DFT results

compound, space group, method, remark, result
hexagonal vanadium diboride, -, "PET-OMATPES (a learned potential that was trained on r²SCAN), at its own relaxed structure and not DFT's", -, unit cell volume (Z = 1) 23.34 Å³; volume per atom 7.780 Å³
TaNbMoSi₆, "P2/m, no. 10", r²SCAN, -, unit cell volume 253.8 Å³; number of atoms in the cell 18
diamond cubic elemental silicon, "Fd3̄m, no. 227", rev-vdW-DF2, -, unit cell volume (8 atoms) 162.5 Å³; volume per atom 20.31 Å³
CsLiSn₂, "P6₃/mmc, no. 194", r²SCAN+rVV10, -, unit cell volume 2380 Å³; number of formula units Z 16
Zr2TiS6, C2/m, vdW-DF-cx, -, unit cell volume 379.0 Å³; number of formula units Z 2
Y₃RhPd₂In₂Sn, "Amm2, no. 38", PBEsol, -, unit cell volume 376.3 Å³; number of atoms in the cell 18
CuAu-ordered InGaSb₂, -, optB86b-vdW, -, unit cell volume 129.4 Å³; number of formula units Z 1
dihafnium sulfide, "P3̄m1, no. 164", r²SCAN, -, unit cell volume (Z = 1) 57.90 Å³
Cs₂MgPb, "P4/nmm, no. 129", r²SCAN, -, unit cell volume (Z = 2) 431.6 Å³; volume per atom 53.95 Å³
YPdGa, "Pnma, no. 62", r²SCAN, -, unit cell volume (12 atoms) 235.2 Å³; volume per atom 19.60 Å³
Tb3Cu3Sb4, I-43d, r²SCAN, -, unit cell volume (Z = 4) 874.8 Å³
La₂MgMoO₆, "P1̄, no. 2", r²SCAN+U, -, unit cell volume (10 atoms) 126.8 Å³
Li₂LaNi, "Cmcm, no. 63", PET-OMat-S (machine-learned potential), doubtful: it relaxed to a cell whose proportions differ from the given one's by over 8%, unit cell volume 325.6 Å³; number of formula units Z 4
Ca₂AlNO₂, "Cmc2₁, no. 36", SevenNet-l3i5 (machine-learned potential), -, unit cell volume 357.7 Å³; number of atoms in the cell 24; volume per atom 14.91 Å³
ZnInNO, "Pca2₁, no. 29", HSE06, -, unit cell volume 219.4 Å³; number of atoms in the cell 16
Cs2HfO3, Cmcm, r²SCAN+rVV10, -, unit cell volume 504.7 Å³; number of formula units Z 4
Ca₆MgCd₃InGa, "I4mm, no. 107", HSE06, -, unit cell volume 683.7 Å³; number of formula units Z 2
CdHg₃Zn₄Te₈, "P3m1, no. 156", Stillinger-Weber (force field), -, unit cell volume 494.8 Å³; number of atoms in the cell 16; volume per atom 30.92 Å³
indium monoiodide, "P6₃/mmc, no. 194", MACE-MPA-0 (machine-learned potential), doubtful: it relaxed to a cell whose proportions differ from the given one's by over 8%, unit cell volume (Z = 2) 177.1 Å³
LiSi₂N₃, "Cmc2₁, no. 36", HSE06, -, unit cell volume (Z = 4) 231.6 Å³
YCr4Al8, I4/mmm, PBE, -, unit cell volume (26 atoms) 403.0 Å³
ilmenite-type MnSnO3, R-3, r²SCAN+U+rVV10, -, "unit cell volume (hexagonal axes, Z = 6) 359.7 Å³"
BaBi, "P6̄2m, no. 189", r²SCAN, -, unit cell volume (12 atoms) 550.1 Å³; volume per atom 45.84 Å³
Sn₃GeO₈, "P2/m, no. 10", PET-MAD-S 1.6 (machine-learned potential), -, unit cell volume 136.6 Å³; number of formula units Z 1; volume per atom 11.38 Å³
bichromate of potash, "Cm, no. 8", r²SCAN, -, unit cell volume 383.5 Å³; number of formula units Z 2; volume per atom 17.43 Å³
CaSbN, "P2₁/m, no. 11", HSE06, -, unit cell volume 124.3 Å³; number of formula units Z 2
Cd5HgO6, C2/m, SevenNet-0 (machine-learned potential), -, unit cell volume 333.7 Å³; number of atoms in the cell 24
Mg₂RuIn₂Ga, "C2/m, no. 12", r²SCAN, -, unit cell volume 233.5 Å³; number of atoms in the cell 12; volume per atom 19.46 Å³
Zn2Cr3AlSe8, R-3m, r²SCAN, -, "unit cell volume (hexagonal axes, Z = 3) 879.7 Å³"
Fe₄S₃, "P2₁/m, no. 11", r²SCAN+rVV10, -, unit cell volume (Z = 2) 229.7 Å³
PbBi₂HfO₆, "R3, no. 146", SCAN, -, unit cell volume (hexagonal axes) 463.1 Å³; number of atoms in the cell 30
InN, P63/mmc, r²SCAN, -, unit cell volume (4 atoms) 51.84 Å³; volume per atom 12.96 Å³